Simulation summary

We ran r2SCAN on FeSi4As4 (P1) (remark: signs depend on the cell's orientation) and found that its piezoelectric matrix element d11 (strain-charge form) is 1.4 pC/N, its piezoelectric matrix element d12 (strain-charge form) is 0.1 pC/N, its piezoelectric matrix element d13 (strain-charge form) is -1.2 pC/N, its piezoelectric matrix element d14 (strain-charge form) is 0.1 pC/N, its piezoelectric matrix element d15 (strain-charge form) is 0.4 pC/N and its piezoelectric matrix element d16 (strain-charge form) is -0.3 pC/N.

We ran r2SCAN on titanium platinum silicide (TiPtSi) (#216) (remark: signs depend on the cell's orientation) and found that its piezoelectric matrix element d14 (strain-charge form) is 3.0 pC/N.